DFT results

According to DFT (PBE), cubic Ag2KVF6 [Fm-3m] (remark: another spin order may be lower) has a magnetic moment per formula unit of 1.65 μB.
At the DFT (r2SCAN) level, tetragonal Mn5Si2 [P41212] (remark: the magnetic order is undecided) shows a magnetic moment of 0.99 μB/formula unit.